Simulation summary

At the r²SCANh level, monoclinic MoHfSb4 (space group Cm) shows a heat of formation of -0.3 eV/atom. According to r²SCAN, La2Rh3GaGe4 (space group P-4m2) has a heat of formation of -0.8 eV/atom. According to GGA-PBEsol, Ta2NbMo5 (space group I4/mmm) has a heat of formation of -0.2 eV/atom. According to r²SCAN, orthorhombic Ti2ScN3 (space group Immm) has a heat of formation of -2.0 eV/atom. According to r²SCAN+rVV10, trigonal Cu2ScLaO4 (space group P-3m1) (remark: doubtful: it includes the strain energy of another functional's geometry) has a heat of formation of -2.5 eV/atom. According to GGA-PBEsol, orthorhombic SnCa2Te3 (space group Immm) has a heat of formation of -1.2 eV/atom. According to SevenNet-l3i5 (machine-learned potential), hexagonal Ga3FeSc3Ge2 (space group P-62m) has a heat of formation of -0.6 eV/atom. According to r²SCAN, tetragonal Zn2Pt9Fe (space group P4/mmm) has a heat of formation of -0.4 eV/atom. According to r²SCAN, EuCu2Si2 (space group I4/mmm) has a heat of formation of -0.5 eV/atom. According to r²SCAN, AlZr6N4 (space group Cmcm) has a heat of formation of -1.5 eV/atom. According to PET-OMat-S (machine-learned potential), orthorhombic RhCoMoTa (space group Pmmm) has a heat of formation of -0.2 eV/atom. At the r²SCAN level, Th6C3N2H (space group C2/m) shows a heat of formation of -0.9 eV/atom. At the r²SCAN level, monoclinic NpNi2Rb2S4 (space group C2/m) shows a heat of formation of -1.3 eV/atom. According to r²SCAN+rVV10, rhombohedral Sc3BiO6 (space group R-3) (NSP calculation) has a heat of formation of -3.2 eV/atom. According to r²SCAN+rVV10, Ta5VBi2 (space group I4/mcm) has a heat of formation of 0.3 eV/atom. At the r²SCAN level, Y2(CN2)NBr (space group Cmmm) shows a heat of formation of -1.5 eV/atom. According to r²SCAN+U+rVV10, V3ICl7 (space group P3m1) has a heat of formation of -1.4 eV/atom. According to PET-MAD-S 1.6 (machine-learned potential), Ta5NbW6 (space group Immm) has a heat of formation of -0.1 eV/atom. According to r²SCAN, Fe3Ni (space group P4/mmm) has a heat of formation of 0.0 eV/atom. According to LDA, monoclinic Mn2CrI6 (space group C2/m) (remark: doubtful: it includes the strain energy of another functional's geometry) has a heat of formation of -0.6 eV/atom. At the GGA-PBEsol level, tetragonal Ga2SbBi (space group I-42d) shows a heat of formation of 0.0 eV/atom. According to r²SCAN, tetragonal Be3CdTe4 (space group P-4m2) has a heat of formation of -0.4 eV/atom. According to r²SCAN, tetragonal BeLiAs (space group P4/nmm) has a heat of formation of -0.6 eV/atom. According to MACE-MPA-0 (machine-learned potential), rhombohedral Au4CaP2 (space group R-3m) has a heat of formation of -0.2 eV/atom. According to r²SCANh, stannite copper cobalt tin sulfide has a heat of formation of -0.5 eV/atom. At the r²SCAN level, hexagonal InZr4C2Se (space group P-6m2) shows a heat of formation of -1.1 eV/atom. According to HSE, rhombohedral Ca2AsI (space group R3m) (remark: doubtful: it includes the strain energy of another functional's geometry) has a heat of formation of -1.5 eV/atom. At the r²SCAN level, trigonal CsCeSe2O8 (space group P-3) shows a heat of formation of -1.7 eV/atom. At the r²SCAN level, rhombohedral CrTiC2 (space group R-3m) shows a heat of formation of -0.4 eV/atom. At the MS2 level, sulvanite-type copper niobium sulfide shows a heat of formation of -0.6 eV/atom. According to r²SCAN, orthorhombic GaCuZr (space group Imm2) has a heat of formation of -0.5 eV/atom. According to SCAN, orthorhombic VMgLiO4 (space group Cmcm) (remark: doubtful: it includes the strain energy of another functional's geometry) has a heat of formation of -2.8 eV/atom.